When Ni3O2(BO3) [#10] is calculated with r2SCAN+U, the enthalpy of formation is -1.61 eV/atom. We ran r2SCAN+U+rVV10 on TlMnBr2Cl [P4/mmm] and found that its enthalpy of formation is -1.23 eV/atom. We ran r2SCAN meta-GGA on the titanium manganese antimonide Ti5MnSb2 [#140] and found that its enthalpy of formation is -0.45 eV/atom. When pyrochlore Ca2Ru2O7 is calculated with r2SCAN meta-GGA, the enthalpy of formation is -1.95 eV/atom. We ran rev-vdW-DF2 on the potassium gold tin sulfide K2Au2SnS4 [#2] and found that its enthalpy of formation is -0.71 eV/atom. We ran HSE06 hybrid DFT on Hf4AsC2S [#187] and found that its enthalpy of formation is -1.29 eV/atom. We ran r2SCAN+U on BaBi2CoO2(PO4)2 [#14] and found that its enthalpy of formation is -2.30 eV/atom. When the calcium yttrium silver selenide CaYAgSe3 [#11] is calculated with r2SCAN+rVV10, the enthalpy of formation is -1.70 eV/atom. When the yttrium hafnium zirconium antimonide Y4HfZr3Sb4 [#12] is calculated with r2SCAN+rVV10, the enthalpy of formation is -0.95 eV/atom. When the sodium barium bromide Na5BaBr7 [#63] is calculated with r2SCAN+rVV10, the enthalpy of formation is -1.96 eV/atom. We ran MS2 on UO2 [Fm-3m] and found that its enthalpy of formation is -3.24 eV/atom. Experiment gives it a formation enthalpy of -3.7484 eV/atom (uraninite, 298.15 K, combustion calorimetry). When the lanthanum platinum silicide La3Pt2Si3 [#63] is calculated with r2SCAN meta-GGA, the enthalpy of formation is -1.12 eV/atom. We ran r2SCAN+rVV10 on BiRuO5 [P21] and found that its enthalpy of formation is -0.95 eV/atom. When the Au-Cu-Ga compound Au2CuGa [#123] is calculated with r2SCAN meta-GGA, the enthalpy of formation is -0.08 eV/atom. When K6IBr5 [#12] is calculated with r2SCAN+rVV10, the enthalpy of formation is -1.93 eV/atom. When the Ir-Rh-Pt compound IrRh2Pt [#119] is calculated with RPA@PBEsol (remark: doubtful: it includes the strain energy of another functional's geometry), the enthalpy of formation is -0.01 eV/atom. We ran r2SCAN meta-GGA on the Ag-Au-Bi compound Ag2Au4Bi [#63] and found that its enthalpy of formation is -0.01 eV/atom. We ran r2SCAN+U on CaCr3(P2O7)2 [#14] and found that its enthalpy of formation is -2.50 eV/atom. We ran r2SCAN+rVV10 on Ca2CuO2Br2 [#139] and found that its enthalpy of formation is -2.20 eV/atom. We ran r2SCAN meta-GGA on the Rh-Pb compound RhPb2 [#140] and found that its enthalpy of formation is -0.11 eV/atom. We ran r2SCAN+U on the sodium indium plutonium bromide Na2InPuBr6 [#146] and found that its enthalpy of formation is -1.65 eV/atom. We ran r2SCAN meta-GGA on the tin tungsten molybdenum oxide SnWMo2O8 [#2] and found that its enthalpy of formation is -2.01 eV/atom. We ran r2SCAN meta-GGA on stannite Cu2BeSnSe4 [I-42m] and found that its enthalpy of formation is -0.47 eV/atom. When the V-W-Cr compound V2W5Cr [#55] is calculated with r2SCAN meta-GGA, the enthalpy of formation is -0.01 eV/atom.